monoclinic ordered GeTe<sub>0.5</sub>S<sub>1.5</sub> in C2; DFT (r2SCAN); cell volume V: 329.5 Å³; number of atoms in the cell: 12; volume per atom: 27.46 Å³
orthorhombic B2 N3 Th3 in Cmmm; DFT (r2SCAN); unit cell volume: 232.0 Å³; number of formula units Z: 2; volume per atom: 14.50 Å³
tetragonal Hg2 Se4 Sn1 in I-4; HSEsol; conventional cell volume: 388.1 Å³; number of atoms in the cell: 14
monoclinic ordered In<sub>0.25</sub>Al<sub>0.5</sub>Ga<sub>0.25</sub>Sb<sub>0.75</sub>As<sub>0.25</sub> in Pm; DFT (r2SCAN); unit-cell volume (8 atoms): 232.3 Å³
orthorhombic ordered Mo<sub>0.5</sub>W<sub>0.5</sub>RuCo<sub>2</sub> in Amm2; DFT-PBEsol; unit cell volume (16 atoms): 193.8 Å³
monoclinic Ge1 O4 Sn1 in P2/c; DFT (r2SCAN); volume of the conventional unit cell: 125.6 Å³; number of formula units Z: 2; volume per atom: 10.47 Å³
rhombohedral Ge1 O3 Ti1 in R-3; DFT (r2SCAN); unit-cell volume (hexagonal axes, Z = 6): 439.5 Å³; volume per atom: 14.65 Å³
tetragonal Ba1 Ca1 O10 Si4 in P4/ncc; DFT (r2SCAN); unit cell volume: 971.5 Å³; number of formula units Z: 4